formula	space group	method	remark	result
Co3Si	Pm-3m, no. 221	PBEsol+SOC	-	total magnetic moment 2.70 μB/formula unit
Cs3NbSe4	I-43m	GGA-PBE	-	total spin moment 0.00 μB per formula unit
MnCsS3	P-1, no. 2	r²SCAN+rVV10	-	magnetic moment 3.0 μB per formula unit
Fe2Lu2O7	Fd-3m, no. 227	r²SCAN+U	-	magnetic moment 8.00 μB per formula unit
NaLi2N9	R-3c, no. 167	r²SCAN	-	net moment 0.00 μB/formula unit
BiSe2	C2/m	HSE06+D3	-	M_tot 0.00 μB per formula unit
GdHCl2	P63/mmc, no. 194	r²SCAN+rVV10	-	net magnetic moment 0.00 μB per formula unit
Ce2BaSe3	P-3m1, no. 164	HSE	other calculations of this phase find no net moment	magnetic moment 2.98 μB/formula unit
Ni4CuSe5	R3m, no. 160	r²SCAN+rVV10	the magnetic order is undecided	net magnetic moment 0.04 μB per formula unit
Ta2Hf4O13	Ima2, no. 46	HSE	-	net magnetic moment 0.00 μB per formula unit
NbCrCN	R3m, no. 160	SCAN	another spin order may be lower	magnetic moment 2.01 μB/formula unit
NaK3Ge2Si2	Pnma, no. 62	r²SCAN	-	total spin moment 0.00 μB per formula unit